| compound | symmetry | functional | remark | result |
|---|---|---|---|---|
| monoclinic Sr<sub>2</sub>TiO<sub>4</sub> | P2<sub>1</sub>/c | r2SCAN | - | highest phonon frequency 859 cm-1; highest longitudinal phonon frequency at gamma 859 cm-1; mean phonon frequency 312 cm-1; Debye temperature of the mean phonon frequency 598 K; widest phonon gap 249 cm-1; zero point energy 58.0 meV/atom |
| cubic Sc<sub>6</sub>In<sub>2</sub>N | Fm-3m | r2SCAN | - | site moments (Sc) 0.16 μB; site moments (N) -0.04 μB |
| orthorhombic Ag<sub>5</sub>As | Amm2 | r2SCAN | - | unscreened plasma energy of free electrons 5.76 eV; least unscreened plasma energy over polarisations 5.25 eV; plasmonic quality −ε1/ε2 at 633 nm 0.82; sunlight absorbed by an opaque piece 29 %; daylight through a 10 nm film 26 %; width of hyperbolic range 0.00 eV |
| trigonal KCrW<sub>2</sub>O<sub>8</sub> | P-3m1 | r²SCAN+U | - | mean Bader charge (K) 0.89 e; mean Bader charge (Cr) 2.02 e; mean Bader charge (W) 3.02 e; mean Bader charge (O) -1.12 e |
| orthorhombic La<sub>2</sub>Zn<sub>5</sub>Al<sub>3</sub> | C222 | HSE06 | - | density of states within about 0.4 eV of the Fermi level 0.348 states/eV per atom |
| Ca2GaAl3 | R-3m | r2SCAN | - | interband ε2 (0.5 eV) 67; interband ε2 (0.75 eV) 46; interband ε2 (1 eV) 28; interband ε2 (1.25 eV) 21; interband ε2 (1.5 eV) 18; interband ε2 (2 eV) 13 |
| trigonal KLiPdF<sub>6</sub> | P312 | PBEsol | - | lowest optical phonon at the zone centre (negative if imaginary) 86.10 cm⁻¹; mean electronic relative permittivity 2.312; long-wavelength refractive index (mean over directions) 1.521; birefringence (extraordinary less ordinary index) -0.079 |
| orthorhombic Gd<sub>2</sub>ZrO<sub>5</sub> | Cmcm | r2SCAN | without LO-TO splitting | top optical phonon 689 cm-1 |